Simulation summary

compound	symmetry	theory	E(VB) − E(VB−1) [eV]
K$_{3}$VO$_{4}$	I$\bar{4}$2m, #121	DFT (r2SCAN)	0.00
Li$_{4}$Al$_{3}$Si$_{3}$O$_{12}$Cl	P$\bar{4}$3n, #218	DFT (r2SCAN)	0.00
NaAcOsO$_{6}$	P312, #149	DFT (r2SCAN)	0.05
C$_{9}$H$_{6}$AuClN$_{3}$PS$_{3}$	P$\bar{1}$, #2	r2SCAN+rVV10	0.00
SrAg$_{2}$PdF$_{6}$	P2$_{1}$/c, #14	DFT (r2SCAN)	0.00
BaO	P6$_{3}$/m, #176	r2SCAN+rVV10	0.02
(H$_{3}$O)Al(H$_{5}$O$_{2}$)F$_{5}$·2H$_{2}$O	Pc, #7	r2SCAN+rVV10	0.00
C$_{8}$H$_{8}$F$_{4}$I$_{2}$N$_{2}$	P2$_{1}$/c, #14	r2SCAN+rVV10	0.00
CdCrO$_{4}$	C2/m, #12	DFT (r2SCAN)	0.03
GaOF	P2$_{1}$/c, #14	DFT (r2SCAN)	0.00
La$_{2}$ScSbO$_{7}$	Imma, #74	DFT (r2SCAN)	0.23
NaBiO2	C2/c	DFT (r2SCAN)	0.65